Ba1 Cu1 Sc1 Se1 Te2 (Cmcm), chromium substitutional on scandium, in the growth limit that most favours this defect by r²SCAN+rVV10 with HSE06 band edges => formation energy with Fermi level at valence band top (charge 0) 0.65 eV, formation energy with Fermi level at valence band top (charge -1) 1.43 eV
sulvanite-type copper tantalum sulfide (P-43m), fluorine substitutional on sulfur, in the growth limit that most favours this defect by r²SCAN with HSE06 band edges => formation energy with Fermi level at valence band top (charge +1) 0.52 eV, formation energy with Fermi level at valence band top (charge 0) 2.53 eV, formation energy with Fermi level at valence band top (charge -1) 5.07 eV
delafossite cuprous aluminate (R-3m), nitrogen substitutional on oxygen, in the growth limit that most favours this defect by r²SCAN with HSE06 band edges (remark: further charges may be stable) => formation energy with Fermi level at valence band top (charge -1) 4.97 eV
Li8 Nb2 O9 (P-1), chlorine substitutional on oxygen, most favourable growth environment for this defect, position 2i, (x, y, z) = (0.42, 0.36, 0.06) by r²SCAN with HSE06 band edges (remark: further charges may be stable) => formation energy with Fermi level at valence band top (charge 0) 2.05 eV
AgMg2AlTe4 (I-42m), Mg on Ag's site, in the growth that favours it most by r²SCAN+rVV10 with HSE06 band edges (remark: further charges may be stable) => formation energy with Fermi level at valence band top (charge +1) -0.88 eV, formation energy with Fermi level at valence band top (charge -1) 4.55 eV
Li5ReO6 (C2/m), interstitial O, in the growth that favours it most by r²SCAN with HSE06 band edges => formation energy with Fermi level at valence band top (charge +3) -0.37 eV, formation energy with Fermi level at valence band top (charge +2) 0.25 eV, formation energy with Fermi level at valence band top (charge +1) 1.07 eV, formation energy with Fermi level at valence band top (charge 0) 3.30 eV, formation energy with Fermi level at valence band top (charge -2) 11.25 eV
Ca1 O2 Zn1 (Pna2_1), nitrogen substitutional on oxygen, 4a site, fractional coordinates 0.1, 0.14, 0.45, growth limit where the defect forms most readily by r²SCAN with HSE06 band edges => formation energy with Fermi level at valence band top (charge +1) 1.60 eV, formation energy with Fermi level at valence band top (charge 0) 2.61 eV, formation energy with Fermi level at valence band top (charge -1) 4.81 eV
Bi1 In1 S3 (P2_1/m), bismuth self-interstitial, in the growth limit that most favours this defect by r²SCAN+rVV10 with HSE06 band edges (remark: further charges may be stable) => formation energy with Fermi level at valence band top (charge +3) -2.96 eV
C1 La1 O1 (C2/m), chlorine substitutional on oxygen, in the growth limit that most favours this defect by r²SCAN with HSE06 band edges => formation energy with Fermi level at valence band top (charge +1) -1.45 eV
magnesium orthotellurate (R3), aluminum substitutional on magnesium, 3a site, fractional coordinates 0, 0, 0, growth limit where the defect forms most readily by r²SCAN with HSE06 band edges (remark: further charges may be stable) => formation energy with Fermi level at valence band top (charge +1) -2.51 eV, formation energy with Fermi level at valence band top (charge -1) 6.34 eV
B1 Co1 Mg1 O4 (Pnma), fluorine substitutional on oxygen, Wyckoff 8d, x = 0.15, y = 0.54, z = 0.28, optimal growth conditions for forming this defect by r²SCAN with HSE06 band edges => formation energy with Fermi level at valence band top (charge +1) -1.26 eV, formation energy with Fermi level at valence band top (charge 0) 1.64 eV
CdZnSe2 (Cm), Se on Cd's site, site 2a at 0 0 0, in the growth that favours it most by r²SCAN+rVV10 with HSE06 band edges => formation energy with Fermi level at valence band top (charge +2) 1.03 eV, formation energy with Fermi level at valence band top (charge +1) 1.09 eV, formation energy with Fermi level at valence band top (charge 0) 1.56 eV, formation energy with Fermi level at valence band top (charge -1) 3.17 eV, formation energy with Fermi level at valence band top (charge -2) 4.86 eV
Ga1 La1 Te2 (P2_1/m), fluorine substitutional on tellurium, crystallographic site 2e at (0.7, 0.25, 0.42), synthesis conditions most favoring the defect by r²SCAN+rVV10 with HSE06 band edges (remark: further charges may be stable) => formation energy with Fermi level at valence band top (charge +1) 1.09 eV, formation energy with Fermi level at valence band top (charge 0) 2.27 eV, formation energy with Fermi level at valence band top (charge -1) 3.33 eV
CsHoZnTe3 (Cmcm), Er on Ho's site, in the growth that favours it most by r²SCAN+rVV10 with HSE06 band edges => formation energy with Fermi level at valence band top (charge 0) -0.01 eV
Ca4As3 (Pbam), Ca vacancy, site 8i at 0.09 0.74 0.27, in the growth that favours it most by r²SCAN+rVV10 with HSE06 band edges (remark: further charges may be stable) => formation energy with Fermi level at valence band top (charge +2) 1.55 eV, formation energy with Fermi level at valence band top (charge 0) 1.73 eV, formation energy with Fermi level at valence band top (charge -2) 2.75 eV
Zn4SeS3 (P-43m), S vacancy, in the growth that favours it most by r²SCAN with HSE06 band edges => formation energy with Fermi level at valence band top (charge +2) -1.05 eV, formation energy with Fermi level at valence band top (charge +1) 0.92 eV, formation energy with Fermi level at valence band top (charge 0) 2.08 eV, formation energy with Fermi level at valence band top (charge -1) 4.61 eV, formation energy with Fermi level at valence band top (charge -2) 7.16 eV
Cu2CdGeSe2S2 (C2), N on S's site, in the growth that favours it most by r²SCAN with HSE06 band edges => formation energy with Fermi level at valence band top (charge 0) 3.08 eV, formation energy with Fermi level at valence band top (charge -1) 3.16 eV
MoO3 (Pna21), interstitial Cu, in the growth that favours it most by r²SCAN with HSE06 band edges (remark: further charges may be stable) => formation energy with Fermi level at valence band top (charge +3) -5.24 eV, formation energy with Fermi level at valence band top (charge +2) -3.84 eV, formation energy with Fermi level at valence band top (charge +1) -1.45 eV
Al1 O6 Sc1 Te1 (P-31c), cerium substitutional on scandium, in the growth limit that most favours this defect by r²SCAN with HSE06 band edges => formation energy with Fermi level at valence band top (charge +1) -2.06 eV, formation energy with Fermi level at valence band top (charge 0) 1.28 eV, formation energy with Fermi level at valence band top (charge -2) 10.49 eV
cubic cadmium selenide (F-43m), cadmium vacancy, in the growth limit that most favours this defect by r²SCAN+rVV10 with HSE06 band edges => formation energy with Fermi level at valence band top (charge +2) 1.42 eV, formation energy with Fermi level at valence band top (charge -1) 2.44 eV, formation energy with Fermi level at valence band top (charge -2) 3.42 eV
monoclinic RbTaO3 (C2/m), interstitial H, in the growth that favours it most by r²SCAN with HSE06 band edges => formation energy with Fermi level at valence band top (charge +1) -2.28 eV, formation energy with Fermi level at valence band top (charge -1) 5.62 eV
ordered CuIn0.5Al0.5Te2 (I-4), neodymium substitutional on indium, in the growth limit that most favours this defect by r²SCAN+rVV10 with HSE06 band edges => formation energy with Fermi level at valence band top (charge 0) 1.66 eV, formation energy with Fermi level at valence band top (charge -1) 3.42 eV, formation energy with Fermi level at valence band top (charge -2) 4.77 eV
ordered Sr0.75Ca0.25O (Cmmm), strontium vacancy, 2a site, fractional coordinates 0, 0, 0, growth limit where the defect forms most readily by r²SCAN with HSE06 band edges (remark: further charges may be stable) => formation energy with Fermi level at valence band top (charge -1) 3.58 eV, formation energy with Fermi level at valence band top (charge -2) 4.74 eV
As1 Ba1 Ca1 Mg1 P1 (Cmc2_1), oxygen substitutional on phosphorus, in the growth limit that most favours this defect by r²SCAN+rVV10 with HSE06 band edges => formation energy with Fermi level at valence band top (charge +1) 1.03 eV, formation energy with Fermi level at valence band top (charge 0) 2.21 eV, formation energy with Fermi level at valence band top (charge -1) 4.14 eV
As1 O1 Sb1 Sr4 (I4mm), antimony-on-arsenic antisite defect, in the growth limit that most favours this defect by r²SCAN+rVV10 with HSE06 band edges => formation energy with Fermi level at valence band top (charge 0) 0.09 eV
As3 Sb1 Te6 (P2_1/m), tellurium vacancy, crystallographic site 2e at (0.57, 0.25, 0.9), synthesis conditions most favoring the defect by r²SCAN+rVV10 with HSE06 band edges (remark: further charges may be stable) => formation energy with Fermi level at valence band top (charge +2) 0.61 eV, formation energy with Fermi level at valence band top (charge 0) 1.56 eV
C15H15NSe2 (P-1), carbon vacancy, Wyckoff position 2i (0.19, 0.49, 0.4), chemical potentials set by the decomposition products by r²SCAN+rVV10 with HSE06 band edges => formation energy with Fermi level at valence band top (charge +2) -0.66 eV, formation energy with Fermi level at valence band top (charge +1) 0.48 eV, formation energy with Fermi level at valence band top (charge 0) 0.08 eV
As1 Ru1 Ta1 (F-43m), sulfur substitutional on arsenic, in the growth limit that most favours this defect by r²SCAN with HSE06 band edges => formation energy with Fermi level at valence band top (charge +1) 1.07 eV, formation energy with Fermi level at valence band top (charge 0) 2.39 eV
AgHg2AlS4 (I-42m), Hg on Al's site, in the growth that favours it most by r²SCAN with HSE06 band edges => formation energy with Fermi level at valence band top (charge +1) 0.61 eV, formation energy with Fermi level at valence band top (charge 0) 0.97 eV, formation energy with Fermi level at valence band top (charge -1) 1.66 eV
Cl1 Er1 Mo1 O4 (C2/m), molybdenum-on-erbium antisite defect, in the growth limit that most favours this defect by r²SCAN with HSE06 band edges => formation energy with Fermi level at valence band top (charge +3) -2.20 eV, formation energy with Fermi level at valence band top (charge +2) -1.61 eV, formation energy with Fermi level at valence band top (charge +1) -0.41 eV, formation energy with Fermi level at valence band top (charge 0) 1.37 eV, formation energy with Fermi level at valence band top (charge -1) 5.33 eV, formation energy with Fermi level at valence band top (charge -3) 13.56 eV
gallium(III) oxide (Pbcn), sulfur substitutional on oxygen, Wyckoff 8d, x = 0.15, y = 0.39, z = 0.4, optimal growth conditions for forming this defect by r²SCAN with HSE06 band edges (remark: further charges may be stable) => formation energy with Fermi level at valence band top (charge +4) -3.92 eV, formation energy with Fermi level at valence band top (charge 0) 2.66 eV
c-zirconium(IV) nitride (I-43d), zirconium self-interstitial, reservoirs: phases into which the host would decompose by r²SCAN with HSE06 band edges (remark: further charges may be stable) => formation energy with Fermi level at valence band top (charge +4) 10.04 eV, formation energy with Fermi level at valence band top (charge +3) 11.15 eV, formation energy with Fermi level at valence band top (charge +2) 11.98 eV, formation energy with Fermi level at valence band top (charge +1) 13.54 eV